{"formula": "rhombohedral CuNiPt2Sc4", "sg": "R-3m", "xc": "DFT-r2SCAN", "cell volume (hexagonal axes, Z = 3) [Å³]": 410.1, "volume per atom [Å³]": 17.09}
{"formula": "tetragonal ordered Cd0.5Zn0.5Sc", "sg": "P4/mmm", "xc": "DFT-PBEsol", "cell volume (4 atoms) [Å³]": 78.13, "volume per atom [Å³]": 19.53}
{"formula": "NbRuB", "sg": "P-62m", "xc": "DFT-r2SCAN", "cell volume (9 atoms) [Å³]": 110.1, "volume per atom [Å³]": 12.23}
{"formula": "GaScIn2N4", "sg": "Cmmm", "xc": "MACE-MPA-0 (machine-learned potential)", "cell volume [Å³]": 189.6, "number of formula units Z": 2, "volume per atom [Å³]": 11.85}
{"formula": "rhombohedral Al5Nb", "sg": "R-3c", "xc": "DFT-r2SCAN", "cell volume (hexagonal axes, 36 atoms) [Å³]": 577.8, "volume per atom [Å³]": 16.05}
{"formula": "rhombohedral S3SeTl3V", "sg": "R3m", "xc": "DFT-PBEsol", "cell volume (hexagonal axes) [Å³]": 632.7, "number of atoms in the cell": 24}
{"formula": "Li2SnGeTe4", "sg": "Fmm2", "xc": "optB88-vdW", "cell volume [Å³]": 1024, "number of formula units Z": 4, "volume per atom [Å³]": 31.99}
{"formula": "Mg2CdSe2Te", "sg": "Cmc21", "xc": "DFT-HSE06", "cell volume (24 atoms) [Å³]": 701.7}
{"formula": "cubic AgIn2", "sg": "Fm-3m", "xc": "DFT-r2SCAN", "cell volume [Å³]": 289.7, "number of formula units Z": 4}
{"formula": "hexagonal tungstia", "sg": "P63", "xc": "r2SCAN+U", "cell volume [Å³]": 357.8, "number of formula units Z": 6}
{"formula": "tetragonal BeSe5Zn4", "sg": "I-4m2", "xc": "DFT-PBEsol", "cell volume [Å³]": 424.0, "number of formula units Z": 2}
{"formula": "trigonal S5SeSn2Zr", "sg": "P3m1", "xc": "PET-OMat-S+D3(BJ) (machine-learned potential)", "cell volume (Z = 1) [Å³]": 205.9}
{"formula": "monoclinic Ge2Li2Se3", "sg": "C2/m", "xc": "DFT-HSE06", "cell volume [Å³]": 330.7, "number of formula units Z": 2, "volume per atom [Å³]": 23.62}
{"formula": "cubic neodymium zirconium oxide", "sg": "Fd-3m", "xc": "optB88-vdW", "cell volume [Å³]": 1237, "number of atoms in the cell": 88}
{"formula": "orthorhombic Ca2Ga2O5", "sg": "Pbca", "xc": "DFT-r2SCAN", "cell volume [Å³]": 910.8, "number of formula units Z": 8}
{"formula": "NbW", "sg": "Pm-3m", "xc": "PET-OMAD-S (machine-learned potential)", "cell volume (2 atoms) [Å³]": 33.06, "volume per atom [Å³]": 16.53}
{"formula": "YPaO4", "sg": "I41/amd", "xc": "DFT-r2SCAN", "cell volume [Å³]": 308.6, "number of atoms in the cell": 24}
{"formula": "PbB4O7", "sg": "Pmn21", "xc": "DFT-HSE06", "cell volume [Å³]": 205.4, "number of atoms in the cell": 24}
{"formula": "tetragonal Pt8Zr", "sg": "I4/mmm", "xc": "SevenNet-l3i5 (machine-learned potential)", "cell volume [Å³]": 290.8, "number of formula units Z": 2, "volume per atom [Å³]": 16.15}
{"formula": "monoclinic As4SSc6Te", "sg": "C2/m", "xc": "DFT-PBEsol", "cell volume (24 atoms) [Å³]": 482.0}
{"formula": "PdAg", "sg": "C2/m", "xc": "r2SCAN+D3(BJ)", "cell volume (Z = 4) [Å³]": 125.3}
{"formula": "CuZn3O4", "sg": "Cm", "xc": "MACE-MPA-0 (machine-learned potential)", "cell volume (Z = 2) [Å³]": 197.0}
{"formula": "monoclinic ordered W0.4Mo0.6S2", "sg": "Cm", "xc": "rVV10", "cell volume (30 atoms) [Å³]": 555.3}
{"formula": "tetragonal InMg5Ni", "sg": "P4/mmm", "xc": "DFT-PBEsol", "cell volume [Å³]": 141.3, "number of atoms in the cell": 7}